DFT-r2SCAN predicts that NpRb₂O₃ (Cmc2₁) has an E_hull of 10 meV/atom, a cohesive energy of the solid of 4.89 eV per atom, a density ρ of 5.83 g/cm³ and a DFT+SOC formation energy of -2.507 eV per atom. DFT-r2SCAN gives K3PdIn2O6 (C2/m) an E_hull of 50 meV/atom, a cohesive energy of the solid of 3.88 eV per atom and a density ρ of 5.37 g/cm³. r²SCAN+rVV10 gives Ba5Bi2OS (P4/mmm) an E_hull of 73 meV/atom, a cohesive energy of the solid of 4.28 eV per atom, a density ρ of 5.77 g/cm³ and a DFT+SOC formation energy of -1.805 eV per atom. r²SCAN+U gives IrNi₂ZnO₆ (R3) an E_hull of 50 meV/atom, a density ρ of 7.65 g/cm³ and a DFT+SOC formation energy of -1.155 eV per atom. r²SCAN+rVV10 gives Cs₆Po₂O (P3̄m1) an E_hull of 0.0 meV/atom, a cohesive energy of the solid of 2.59 eV per atom, a density ρ of 5.29 g/cm³ and a DFT+SOC formation energy of -1.165 eV per atom. r²SCAN+rVV10 predicts that NdLa₂K₃Te₆ (C2/m) (remark: 4f levels left out) has an E_hull of 0.0 meV/atom, a density ρ of 4.77 g/cm³ and a DFT+SOC formation energy of -1.708 eV per atom. r²SCAN+rVV10 predicts that BiAsTeSe₂ (R3m) has an E_hull of 10 meV/atom, a cohesive energy of the solid of 2.94 eV per atom, a density ρ of 6.81 g/cm³ and a DFT+SOC formation energy of -0.182 eV per atom. r²SCAN+rVV10 gives AuPbF₅ (C2/c) an E_hull of 41 meV/atom, a cohesive energy of the solid of 3.41 eV per atom, a density ρ of 7.13 g/cm³ and a DFT+SOC formation energy of -1.755 eV per atom. r²SCAN+U gives MoTlLiF₆ (C2) an E_hull of 24 meV/atom, a density ρ of 4.69 g/cm³ and a DFT+SOC formation energy of -2.674 eV per atom. DFT-r2SCAN predicts that Rh₂MnS₄ (Fd3̄m) has an E_hull of 0.0 meV/atom, a cohesive energy of the solid of 4.48 eV per atom and a density ρ of 5.15 g/cm³. r²SCAN+U+rVV10 gives In₃MnTl₃Cl₈ (R3̄m) an E_hull of 88 meV/atom, a density ρ of 4.39 g/cm³ and a DFT+SOC formation energy of -1.067 eV per atom. r²SCAN+rVV10 gives C17H14O3S2 (P-1) an E_hull of 215 meV/atom, a cohesive energy of the solid of 5.08 eV per atom and a density ρ of 1.55 g/cm³. r²SCAN+U gives NpMg₃O₆ (R3̄) an E_hull of 46 meV/atom and a density ρ of 5.66 g/cm³. DFT-r2SCAN gives WLa₂BaO₇ (P2₁/c) an E_hull of 0.0 meV/atom, a cohesive energy of the solid of 6.71 eV per atom, a density ρ of 7.30 g/cm³ and a DFT+SOC formation energy of -3.276 eV per atom. r²SCAN+U gives MnS₂O₈ (R3) an E_hull of 47 meV/atom and a density ρ of 3.03 g/cm³. DFT-r2SCAN predicts that ScAgBa₂O₄ (P4/mmm) has an E_hull of 0.0 meV/atom, a cohesive energy of the solid of 5.51 eV per atom and a density ρ of 5.71 g/cm³.